Calculated properties

## FePdOTe (P4/nmm), at 300 K
r2SCAN results
median v$_{g}$ (heat carriers, lowest-κ direction): 2.2 km s⁻¹
median relaxation time τ of the heat carriers in the most thermally resistive direction: 11 ps

## MgAs2 (C2/m)
time-dependent r2SCAN results
main peak position of the TDDFT energy-loss function: 17.1 eV

## NbOsSb (F$\bar{4}$3m, no. 216)
r2SCAN results
shear modulus G: 80 GPa
elastic modulus: 210 GPa

## Ti$_{0.6}$Tb$_{0.4}$O$_{1.8}$/4H-SiC insulator-semiconductor interface
r2SCAN with hybrid band edges results
remark: a learned potential made the glass; this method failed a lab check: barrier for electrons; 4f levels left out
conduction band lineup (Ti$_{0.6}$Tb$_{0.4}$O$_{1.8}$ measured from 4H-SiC): -0.163 eV

## La$_{3}$NiN (Pnma, no. 62)
r2SCAN results
minimum La–N interatomic distance: 2.55 angstrom
minimum La–Ni interatomic distance: 2.78 angstrom

## half-Heusler LiMgAs
HSE06 results
computed minimum direct band gap: 2.50 eV
computed band gap with SOC: 1.84 eV
density: 3.01 g/cm3
decomposition energy ΔE$_{d}$ (compound minus competing phases): -85 meV/atom

## Ag$_{2}$Zn$_{4}$Ga$_{5}$ (C2/m, no. 12)
r2SCAN results
V$_{zz}$(Ag): -3.73 ×10²¹ V/m²
Ag quadrupolar asymmetry parameter η$_{Q}$: 0.12

## YCu2O4 (C2/c)
r2SCAN+U results
maximum altermagnetic spin splitting: 0.15 eV
mean altermagnetic band splitting: 0.032 eV
stabilization energy of the best altermagnetic state over the best non-altermagnetic state: 1.5 meV per magnetic atom